DFT results

| crystal | symmetry | functional | result |
|---|---|---|---|
| Y4GePSe2 | P2/m, monoclinic | r2SCAN | germanium electric field gradient (Vzz) 0.61 ×10²¹ V/m²; EFG asymmetry (Ge) 0.55; magnitude of e²qQ/h at the Ge site 2.90 MHz; highest zero-field quadrupole resonance frequency of the Ge nuclei 0.472 MHz; phosphorus electric field gradient (Vzz) 0.65 ×10²¹ V/m²; EFG asymmetry (P) 0.75 |
| Sc5PTe5 | C2/m | r2SCAN+rVV10 | phosphorus electric field gradient (Vzz) 2.96 ×10²¹ V/m²; EFG asymmetry (P) 0.27 |
| Pd8AsP2 | Cm, monoclinic | r2SCAN | arsenic electric field gradient (Vzz) 6.40 ×10²¹ V/m²; EFG asymmetry (As) 0.08; magnitude of e²qQ/h at the As site 48.2 MHz; highest zero-field quadrupole resonance frequency of the As nuclei 24.1 MHz; phosphorus electric field gradient (Vzz) -1.30 ×10²¹ V/m²; EFG asymmetry (P) 0.28 |
| NbGa2Ba3O9 | P-3m1, trigonal | r2SCAN | gallium electric field gradient (Vzz) -0.26 ×10²¹ V/m²; EFG asymmetry (Ga) 0.00; magnitude of e²qQ/h at the Ga site 1.08 MHz; highest zero-field quadrupole resonance frequency of the Ga nuclei 0.542 MHz; niobium electric field gradient (Vzz) -0.03 ×10²¹ V/m² |
| Y3Pd2Sn3 | P-62m | r2SCAN | yttrium electric field gradient (Vzz) 4.24 ×10²¹ V/m²; EFG asymmetry (Y) 0.69; palladium electric field gradient (Vzz) 8.43 ×10²¹ V/m²; EFG asymmetry (Pd) 0.00; magnitude of e²qQ/h at the Pd site 135 MHz; highest zero-field quadrupole resonance frequency of the Pd nuclei 40.4 MHz |
| Y6SiTe5 | C2/m, monoclinic | r2SCAN+rVV10 | silicon electric field gradient (Vzz) -0.12 ×10²¹ V/m²; EFG asymmetry (Si) 0.86 |
| SrPtN | P4/mmm | r2SCAN | strontium electric field gradient (Vzz) 8.52 ×10²¹ V/m²; EFG asymmetry (Sr) 0.00; magnitude of e²qQ/h at the Sr site 62.9 MHz; highest zero-field quadrupole resonance frequency of the Sr nuclei 10.5 MHz; nitrogen electric field gradient (Vzz) -0.79 ×10²¹ V/m²; EFG asymmetry (N) 0.00 |
| CuBaO2 | C2/m, monoclinic | r2SCAN+U | barium electric field gradient (Vzz) 13.3 ×10²¹ V/m²; EFG asymmetry (Ba) 0.01; magnitude of e²qQ/h at the Ba site 76.0 MHz; highest zero-field quadrupole resonance frequency of the Ba nuclei 38.0 MHz; copper electric field gradient (Vzz) 20.0 ×10²¹ V/m²; EFG asymmetry (Cu) 0.19 |
| Ru3MgLa2Sr2O12 | P2_1/c, monoclinic | r2SCAN | strontium electric field gradient (Vzz) -4.05 ×10²¹ V/m²; EFG asymmetry (Sr) 0.70; magnitude of e²qQ/h at the Sr site 29.9 MHz; highest zero-field quadrupole resonance frequency of the Sr nuclei 4.78 MHz; lanthanum electric field gradient (Vzz) 11.9 ×10²¹ V/m²; EFG asymmetry (La) 0.77 |
| FeCoLaSrO6 | Cm, monoclinic | r2SCAN+U | iron electric field gradient (Vzz) -0.43 ×10²¹ V/m²; EFG asymmetry (Fe) 0.55 |
| MgBa2B2S6 | R-3m, rhombohedral | r2SCAN | barium electric field gradient (Vzz) 13.5 ×10²¹ V/m²; EFG asymmetry (Ba) 0.00; magnitude of e²qQ/h at the Ba site 76.8 MHz; highest zero-field quadrupole resonance frequency of the Ba nuclei 38.4 MHz; magnesium electric field gradient (Vzz) 0.022 ×10²¹ V/m²; EFG asymmetry (Mg) 0.00 |
| CuNiYLa | Amm2, orthorhombic | r2SCAN | nickel electric field gradient (Vzz) 4.36 ×10²¹ V/m²; EFG asymmetry (Ni) 0.06; magnitude of e²qQ/h at the Ni site 17.1 MHz; highest zero-field quadrupole resonance frequency of the Ni nuclei 8.55 MHz; copper electric field gradient (Vzz) -5.48 ×10²¹ V/m²; EFG asymmetry (Cu) 0.13 |
| CaBe2(PO4)2 | P21/c | r2SCAN | calcium electric field gradient (Vzz) 2.33 ×10²¹ V/m²; EFG asymmetry (Ca) 0.77; magnitude of e²qQ/h at the Ca site 2.30 MHz; highest zero-field quadrupole resonance frequency of the Ca nuclei 0.462 MHz |
| Sc6SiAs2Se3 | C2/m | r2SCAN | silicon electric field gradient (Vzz) -0.27 ×10²¹ V/m²; EFG asymmetry (Si) 0.87; arsenic electric field gradient (Vzz) 0.28 ×10²¹ V/m²; EFG asymmetry (As) 0.49; magnitude of e²qQ/h at the As site 2.09 MHz; highest zero-field quadrupole resonance frequency of the As nuclei 1.09 MHz |
| NaH3SSe | C2/m, monoclinic | r2SCAN+rVV10 | sodium electric field gradient (Vzz) -0.096 ×10²¹ V/m²; EFG asymmetry (Na) 0.44; magnitude of e²qQ/h at the Na site 0.241 MHz; highest zero-field quadrupole resonance frequency of the Na nuclei 0.124 MHz; selenium electric field gradient (Vzz) 41.3 ×10²¹ V/m²; EFG asymmetry (Se) 0.08 |
| Y8Ge3SbTe4 | R-3m, rhombohedral | r2SCAN+rVV10 | germanium electric field gradient (Vzz) 0.98 ×10²¹ V/m²; EFG asymmetry (Ge) 0.37; magnitude of e²qQ/h at the Ge site 4.64 MHz; highest zero-field quadrupole resonance frequency of the Ge nuclei 0.765 MHz; antimony electric field gradient (Vzz) 1.51 ×10²¹ V/m²; EFG asymmetry (Sb) 0.00 |
| IrMnY | Imma, orthorhombic | r2SCAN | yttrium electric field gradient (Vzz) -1.15 ×10²¹ V/m²; manganese electric field gradient (Vzz) -5.38 ×10²¹ V/m²; EFG asymmetry (Mn) 0.83; magnitude of e²qQ/h at the Mn site 42.9 MHz; highest zero-field quadrupole resonance frequency of the Mn nuclei 11.7 MHz |
| In3AgPt2La3 | P-62m, hexagonal | r2SCAN | indium electric field gradient (Vzz) -7.03 ×10²¹ V/m²; EFG asymmetry (In) 0.46; magnitude of e²qQ/h at the In site 131 MHz; highest zero-field quadrupole resonance frequency of the In nuclei 21.5 MHz |
| Zn2Au2Cu3 | C2/m, monoclinic | r2SCAN | zinc electric field gradient (Vzz) 3.36 ×10²¹ V/m²; EFG asymmetry (Zn) 0.56; magnitude of e²qQ/h at the Zn site 9.91 MHz; highest zero-field quadrupole resonance frequency of the Zn nuclei 2.82 MHz |
| AlMgLa3 | Cmcm, orthorhombic | r2SCAN | magnesium electric field gradient (Vzz) -0.20 ×10²¹ V/m²; EFG asymmetry (Mg) 0.10; magnitude of e²qQ/h at the Mg site 0.986 MHz; highest zero-field quadrupole resonance frequency of the Mg nuclei 0.295 MHz; aluminum electric field gradient (Vzz) -0.27 ×10²¹ V/m²; EFG asymmetry (Al) 0.43 |
| MoZnO4 | P2/c, monoclinic | r2SCAN | zinc electric field gradient (Vzz) 2.39 ×10²¹ V/m²; EFG asymmetry (Zn) 0.45; magnitude of e²qQ/h at the Zn site 7.06 MHz; highest zero-field quadrupole resonance frequency of the Zn nuclei 2.04 MHz; molybdenum electric field gradient (Vzz) 10.1 ×10²¹ V/m²; EFG asymmetry (Mo) 0.82 |
| AlEu2SbO7 | Imma, orthorhombic | r2SCAN | aluminum electric field gradient (Vzz) -1.40 ×10²¹ V/m²; EFG asymmetry (Al) 0.54; magnitude of e²qQ/h at the Al site 4.95 MHz; highest zero-field quadrupole resonance frequency of the Al nuclei 1.41 MHz; antimony electric field gradient (Vzz) 12.5 ×10²¹ V/m²; EFG asymmetry (Sb) 0.21 |
| HgCuPO4 | C2/m, monoclinic | r2SCAN | copper electric field gradient (Vzz) -8.67 ×10²¹ V/m²; EFG asymmetry (Cu) 0.07; magnitude of e²qQ/h at the Cu site 46.1 MHz; highest zero-field quadrupole resonance frequency of the Cu nuclei 23.1 MHz; phosphorus electric field gradient (Vzz) 1.67 ×10²¹ V/m²; EFG asymmetry (P) 0.55 |
| GaMo2Ti3 | Cmmm, orthorhombic | r2SCAN | gallium electric field gradient (Vzz) -1.03 ×10²¹ V/m²; EFG asymmetry (Ga) 0.68; magnitude of e²qQ/h at the Ga site 4.26 MHz; highest zero-field quadrupole resonance frequency of the Ga nuclei 2.29 MHz |
| Fr3Pb2F7 | I4/mmm | r2SCAN | lead electric field gradient (Vzz) -4.14 ×10²¹ V/m²; EFG asymmetry (Pb) 0.00 |
| TaMn2FeC | P4/mmm | r2SCAN | tantalum electric field gradient (Vzz) -2.17 ×10²¹ V/m²; EFG asymmetry (Ta) 0.00; magnitude of e²qQ/h at the Ta site 167 MHz; highest zero-field quadrupole resonance frequency of the Ta nuclei 35.7 MHz; manganese electric field gradient (Vzz) -2.82 ×10²¹ V/m²; EFG asymmetry (Mn) 0.02 |
| KRb2SbS4 | I-42m, tetragonal | r2SCAN+rVV10 | rubidium electric field gradient (Vzz) -7.28 ×10²¹ V/m²; EFG asymmetry (Rb) 0.19; magnitude of e²qQ/h at the Rb site 23.5 MHz; highest zero-field quadrupole resonance frequency of the Rb nuclei 11.8 MHz; potassium electric field gradient (Vzz) -3.15 ×10²¹ V/m²; EFG asymmetry (K) 0.00 |
| Cu3P2Se8 | P-3m1, trigonal | r2SCAN+rVV10 | copper electric field gradient (Vzz) -5.37 ×10²¹ V/m²; EFG asymmetry (Cu) 0.34; magnitude of e²qQ/h at the Cu site 28.6 MHz; highest zero-field quadrupole resonance frequency of the Cu nuclei 14.6 MHz; phosphorus electric field gradient (Vzz) -1.68 ×10²¹ V/m²; EFG asymmetry (P) 0.04 |
| Ir5NbTi2 | Pbam, orthorhombic | r2SCAN | titanium electric field gradient (Vzz) 0.71 ×10²¹ V/m²; EFG asymmetry (Ti) 0.89; magnitude of e²qQ/h at the Ti site 4.26 MHz; highest zero-field quadrupole resonance frequency of the Ti nuclei 0.835 MHz; niobium electric field gradient (Vzz) -4.89 ×10²¹ V/m²; EFG asymmetry (Nb) 0.86 |
| Na6Hf2O7 | P-1 | r2SCAN | hafnium electric field gradient (Vzz) 15.9 ×10²¹ V/m²; EFG asymmetry (Hf) 0.29; magnitude of e²qQ/h at the Hf site 1293 MHz; highest zero-field quadrupole resonance frequency of the Hf nuclei 275 MHz |
| CdLaCsPo3 | Cmcm, orthorhombic | r2SCAN+rVV10 | cesium electric field gradient (Vzz) 1.00 ×10²¹ V/m²; EFG asymmetry (Cs) 0.77; magnitude of e²qQ/h at the Cs site 0.083 MHz; highest zero-field quadrupole resonance frequency of the Cs nuclei 0.017 MHz; lanthanum electric field gradient (Vzz) 3.89 ×10²¹ V/m²; EFG asymmetry (La) 0.01 |
| Co2P | Pnma, orthorhombic | r2SCAN | phosphorus electric field gradient (Vzz) -2.96 ×10²¹ V/m²; EFG asymmetry (P) 0.52 |